{"compound": "CoCr₂B₂", "space_group": "#71", "method": "DFT-r2SCAN", "largest local spin moment inside an integration sphere [μB]": 1.35}
{"compound": "TcZr₂", "space_group": "#63", "method": "DFT-r2SCAN", "calculated band gap [eV]": 0.00}
{"compound": "InIr₃B", "space_group": "#166", "method": "DFT-r2SCAN", "volume [Å³ per atom]": 14.4}
{"compound": "Li6CrH8", "space_group": "Fm-3m", "method": "DFT-HSE06", "calculated energy gap for one spin direction [eV]": 4.55}
{"compound": "Sm₃RbF₁₀", "space_group": "#225", "method": "DFT-r2SCAN", "remark": "4f levels left out", "energy above the hull (EAH) [meV/atom]": 0.0, "density ρ [g/cc]": 5.77}
{"compound": "Pb₃GeO₈", "space_group": "#148", "method": "DFT-PBEsol", "remark": "without LO-TO splitting", "maximum zone-center phonon frequency (no LO-TO splitting) [cm^-1]": 622}
{"compound": "manganese silicon telluride", "space_group": "#163", "system": "at 3 GPa", "method": "MACE-MPA-0 (machine-learned potential)", "remark": "not the ground state; doubtful: it relaxed to a cell whose proportions differ from the given one's by over 8%", "volume [Å³ per atom]": 25.9}
{"compound": "3C-silicon carbide", "space_group": "#216", "system": "substitutional Ca on the Si site (CaSi), in the growth that favours it most", "method": "r²SCAN with HSE06 band edges", "formation energy with the Fermi level at midgap [eV]": 6.25}
{"compound": "Ru₃Nb₂Sc", "space_group": "#123", "method": "DFT-r2SCAN", "absorptive part ε2 of the interband dielectric function averaged from 800 to 2500 nm": 39}
{"compound": "Ni₂NbSe₃", "space_group": "#11", "method": "r²SCAN+rVV10", "reflectance (λ = 450 nm) [%]": 42, "reflectance (λ = 550 nm) [%]": 39, "reflectance (λ = 633 nm) [%]": 39, "reflectance (λ = 650 nm) [%]": 39}
{"compound": "Ba2Sr6Ni", "space_group": "Fm-3m", "method": "DFT-r2SCAN", "shortest Sr–Ni bond length [angstrom]": 2.97, "shortest Ba–Sr bond length [angstrom]": 4.36}
{"compound": "CoGa2TiO6", "space_group": "R3", "system": "at 600 K", "method": "r²SCAN+U", "heat-carrier mean free path (median) [nm]": 16, "median vg of heat-carrying phonons [km/s]": 3.8, "median relaxation time τ of the heat carriers [ps]": 3.6}
{"compound": "MgCrO(PO4)", "space_group": "C2/c", "method": "r²SCAN+U", "energy above the hull (EAH) [meV/atom]": 104, "density ρ [g/cc]": 3.48}
{"compound": "ReTeS", "space_group": "#216", "method": "HSE06 with spin–orbit coupling", "intrinsic electron or hole concentration at 300 K [cm⁻³]": 4.3e+15, "intrinsic electron or hole concentration at 600 K [cm⁻³]": 9.8e+17, "intrinsic electron or hole concentration at 900 K [cm⁻³]": 9.5e+18}
{"compound": "CuPd₂Ta", "space_group": "#123", "method": "mBEEF", "volume [Å³ per atom]": 14.4}
{"compound": "Ga₅Pt₂La", "space_group": "#71", "method": "DFT-r2SCAN", "Im ε_inter at ħω = 3 eV": 15, "Im ε_inter at ħω = 5 eV": 7.5}
{"compound": "C₁₀H₈Br₂F₂N₂Pd", "space_group": "#2", "system": "at 1 GPa", "method": "DFT-HSE06", "calculated band gap [eV]": 3.59}
{"compound": "AlGa₃Hf₄", "space_group": "#25", "method": "PET-OMat-S (machine-learned potential)", "E_f [eV/atom]": -0.47}
{"compound": "chalcopyrite zinc tin nitride", "space_group": "#122", "system": "electron self-trapping", "method": "DFT-r2SCAN", "remark": "no self-trapped carrier was found", "polaron stabilization energy [eV]": 0.00}
{"compound": "gupeiite (triiron silicide)", "system": "Si 2p, reference: silicon, in space group 227", "method": "DFT-r2SCAN", "core-level binding energy referenced to the Fermi level [eV]": 99.31, "shift in binding energy [eV]": 0.52, "initial-state contribution to the core-level shift [eV]": 0.69, "screening contribution to the core-level shift [eV]": -0.17}
{"compound": "InZr₂N MAX phase", "method": "LAK", "density of electronic states g(E) within roughly 0.2 eV on either side of the Fermi level [states/eV per atom]": 0.406}
{"compound": "SnIn₈Mg₅", "space_group": "#82", "method": "DFT-r2SCAN", "shortest Mg–In bond length [angstrom]": 2.89, "nearest-neighbour In–In distance [angstrom]": 3.07, "shortest In–Sn bond length [angstrom]": 3.14}
{"compound": "SnCuPdNi", "space_group": "#119", "method": "DFT-r2SCAN", "shortest Ni–Cu bond length [angstrom]": 2.69, "shortest Ni–Sn bond length [angstrom]": 2.69, "shortest Pd–Cu bond length [angstrom]": 2.69}
{"compound": "NpYNa₂Se₄", "space_group": "#10", "method": "r²SCAN+rVV10", "calculated band gap [eV]": 0.76}
{"compound": "Li2SeO4", "space_group": "R-3", "method": "DFT-r2SCAN", "low-frequency dielectric constant": 4.9}
{"compound": "AuTi₄C₂S", "space_group": "#187", "method": "DFT-r2SCAN", "Im ε_inter at ħω = 0.5 eV": 51, "Im ε_inter at ħω = 0.75 eV": 55, "Im ε_inter at ħω = 1 eV": 51, "Im ε_inter at ħω = 1.25 eV": 35, "Im ε_inter at ħω = 1.5 eV": 22, "Im ε_inter at ħω = 2 eV": 14}
{"compound": "Mo₅B₃", "space_group": "#140", "method": "r²SCAN+DMFT at 600 K with a fixed double counting, paramagnetic", "paramagnetic DMFT band gap [eV]": 0.0, "correlation-induced mass enhancement calculated with DMFT": 1.10, "electronic specific heat coefficient γ per formula unit from dynamical mean-field theory [mJ/(mol K²)]": 9.0, "maximum DMFT instantaneous local moment √⟨m_z²⟩ [μB]": 1.72, "largest screened local moment along one axis from paramagnetic DMFT [μB]": 0.10}
{"compound": "(1-20)-oriented Magnéli phase Ti₈O₁₅ surface", "system": "outermost layer half a plane of O, subsurface O, O, half a plane of O and 2 O", "method": "r²SCAN+U", "surface formation energy [J/m2]": 0.89}
{"compound": "In₂Pd₄Sc₃", "space_group": "#164", "method": "DFT-r2SCAN", "dip position in the reflection spectrum [nm]": 520, "R_min at the reflectivity dip [%]": 36}
{"compound": "PaK₂RbF₈", "space_group": "#119", "method": "DFT-r2SCAN", "Pa 5f orbital occupancy per atom": 1.3, "centroid of the occupied Pa 5f PDOS (E_VBM = 0) [eV]": -1.39, "F 2p orbital occupancy per atom": 5.5, "centroid of the occupied F 2p PDOS (E_VBM = 0) [eV]": -1.18}
{"compound": "I-4 Ti3Ge(110) on Cmc21 Si2N2O(110)", "method": "r²SCAN+rVV10", "closest atomic contact across the interface [angstrom]": 1.91, "dipole-induced potential shift at the interface [eV]": -0.61}
{"compound": "Na2Cu7O2(SeO3)4Cl4", "space_group": "P-1", "method": "r²SCAN+U", "mean-field ordering temperature [K]": 86, "Curie-Weiss temperature θCW [K]": 6.2, "bandwidth of spin-wave excitations [meV]": 87}